Computed values

KAuC₂ (P4₂/mmc, #131) was studied in PBEsol, where its volume of the unit cell equals 195.1 Å³, its number of atoms in the cell equals 8 and its volume per atom equals 24.39 Å³.
monoclinic lanthanum dititanate was studied in AM05, where its unit cell volume (Z = 4) equals 551.8 Å³.
In₆Al₆SbAs₁₁ (P222₁, #17) was studied in r²SCAN+rVV10, where its cell volume equals 1236 Å³ and its number of formula units Z equals 2.
BaTiAs2O8 (P-3) was studied in SevenNet-0 (machine-learned potential), where its unit cell volume equals 181.9 Å³ and its number of formula units Z equals 1.